Compound; Symmetry; Case; Method; Remark; Result
Pd5AuAgIn5; Cm; +1% biaxial strain in the (100) plane; OFR2; -; electronic DOS in a window of about ±0.4 eV centered on the Fermi energy 0.393 states/eV per atom
Zn8CuIr2; Immm, No. 71; -; r²SCAN; -; "mean Ir Bader volume 20.4 Å3; mean Cu Bader volume 13.2 Å3; mean Zn Bader volume 12.7 Å3"
YInO2; Pmmm, No. 47; -; HSE06; doubtful: it includes the strain energy of another functional's geometry; formation energy per atom -2.07 eV atom⁻¹
tetragonal GaAgS2; -; -; r²SCAN; -; "powder d_eff 13.1 pm/V; d_max for E(2ω) ∥ E(ω) 17.8 pm/V; Miller's delta 0.090 pm/V"
RbNa2Cu3As2; R-3m; -; HSE06; -; "computed minimum vertical gap between the valence and conduction bands 1.21 eV; computed E_g (with SOC) 1.16 eV"
Bi8Te3; R-3m, No. 166; -; LDA; doubtful: it includes the strain energy of another functional's geometry; formation energy per atom -0.08 eV atom⁻¹
FeLuBa2O6; Fm-3m, No. 225; temperature: 300 K; r2SCAN+U; -; "wavenumber below which vibrational modes carry 50% of the heat current 63 cm^-1; wavenumber below which vibrational modes carry 90% of the heat current 191 cm^-1"
Ta3N5; Cmcm, No. 63; point defect As_Ta, on the 8f position with (x, y, z) = (0, 0.13, 0.56); HSE06; -; "transition level (4+/3+) above E_v 0.75 eV; transition level (4+/3+) below E_c 1.49 eV"
Cr3InZn2S8; R-3m, No. 166; -; r²SCAN; -; mean atomic volume 18.8 Å³/atom
CaPtSi; P4/nmm; -; MACE-MPA-0 (machine-learned potential); -; bulk modulus B 73 GPa
RbKBa3Fe4WO13; P63mc; -; r²SCAN; -; formation energy per atom -2.29 eV atom⁻¹
B2NP; P3m1, No. 156; under an applied pressure of 8 GPa; HSE06; -; "unit-cell edge length a 2.840 Å; unit cell dimension c 4.800 Å; density 3.297 g/cm³; mean nearest-neighbour (NN) spacing 1.670 Å; shortest bond length from N to its first coordination sphere 1.576 Å; maximum distance from N to its first-shell neighbors 1.708 Å"
Sr2RhAg3Sn4; P-4m2; -; r²SCAN; -; "ε_2^inter(0.5 eV) 46; ε_2^inter(0.75 eV) 49; ε_2^inter(1 eV) 37; ε_2^inter(1.25 eV) 21; ε_2^inter(1.5 eV) 15; ε_2^inter(2 eV) 7.7"
ZnAg2Br2Cl2; Pmn21, No. 31; -; r2SCAN+rVV10; -; "electron m* (∥ c) 0.32 m₀; electron effective mass m_e* along the b direction 0.33 m₀; electron effective mass along the a axis 0.38 m₀"
AlAg2Ca2; Immm, No. 71; -; PET-OMAD-S (machine-learned potential); without LO-TO splitting; maximum zone-center phonon frequency (no LO-TO splitting) 268 cm^-1
MnSc2Mg2S6; -; (110) film, approximately 10 Å thick, indexed in the ordered unit cell, with O on the outermost S sites; HSE06; -; computed band gap 2.51 eV
Cr2SiO5; P-1; (001) surface; r²SCAN; -; surface formation energy 1.40 J m-2
CoCa3N3; Cmcm, No. 63; -; r²SCAN; -; "modulus of rigidity (G) 49.3 GPa; Young modulus 126 GPa; Poisson ratio 0.27; density 3.50 g/cm³; inverse volume compressibility 92.5 GPa; A^U 0.52"
ZrPb2F8; Pnma, No. 62; -; r²SCAN; -; "principal EFG component V_zz at the Zr site 4.11 ×10²¹ V/m²; EFG asymmetry parameter η at the Zr site 0.52; magnitude of e²qQ/h at the Zr site 17.5 MHz; highest Zr NQR frequency 5.01 MHz"
VO; C2/m, No. 12; -; r2SCAN+U; -; computed minimum vertical gap between the valence and conduction bands 2.57 eV
Ir6MoTa; P-6m2, No. 187; -; r²SCAN; -; "ε_2^inter(0.5 eV) 59; ε_2^inter(0.75 eV) 35; ε_2^inter(1 eV) 36; ε_2^inter(1.25 eV) 27; ε_2^inter(1.5 eV) 29; ε_2^inter(2 eV) 36"
ZnIrCrTi; F-43m, No. 216; UUDD spin arrangement; r²SCAN; -; total magnetic moment per atom 0.00 μ_B/atom
RaCe2MnS5; I4/mcm; -; r2SCAN shifted to the HSE06 gap; -; "ordinary refractive index at 589 nm 2.56; refractive index at 589 nm for light polarized along c 2.49"
TaMg2N3(1 3 1) surface; C2/m, No. 12; -; r²SCAN; -; surface formation energy 1.27 J m-2
TaCu3Te3Se; R3m, No. 160; -; r2SCAN + spin-orbit coupling; The undoped crystal's own electrons and holes change the coefficient by 10 μV/K or more up to 10¹⁸ per cm³ at 900 K, and the second set's often at heavier doping and lower temperature too. Those values hang on the gap, and on giving electrons and holes the same relaxation time. r2SCAN usually makes a gap too narrow. HSE06 gives these bands a gap of 1.60 eV; "undoped Seebeck coefficient at 600 K 397 μV K⁻¹; undoped Seebeck coefficient at 900 K 262 μV K⁻¹"
AgGaSeSO8; C2/m; C2/m order with 100% unlike pairs; r²SCAN; -; mean atomic volume 12.9 Å³/atom
α-YSF; P4/nmm; S vacancy, in the growth that favours it most; r2SCAN with HSE06 band edges; further charges may be stable; "defect formation energy of the +2 charge state for E_F at the valence band edge -3.03 eV; defect formation energy of the +1 charge state for E_F at the valence band edge -0.97 eV"
Al6NiIrRu4; P4mm, No. 99; -; r²SCAN; -; mean atomic volume 13.1 Å³/atom
I-42d MgGeP2(101) on P63/mmc Na3As(10-10); -; -; r2SCAN+rVV10; -; "work of interfacial separation 0.781 J m-2; shortest interatomic distance across the interface 2.39 Å; interface dipole 1.57 eV"
Ru2ZrGe2; I4/mmm, No. 139; -; rMS-RPBEl; doubtful: it includes the strain energy of another functional's geometry; formation energy per atom -0.52 eV atom⁻¹
Al2BaSb2O7; R32, No. 155; -; r²SCAN; -; "percent change in lattice parameter a per 1% change in volume 0.23; relative change in cell parameter c (%) for a relative volume change of 1% 0.53"
InYb3C; Pm-3m, No. 221; -; r²SCAN; One compound that might be among its lowest competing phases, Yb28In11 (structure by analogy, space group Imm2, with 39 atoms in its primitive cell), went uncalculated, so the energy above the hull may be too low; hull distance 48 meV/atom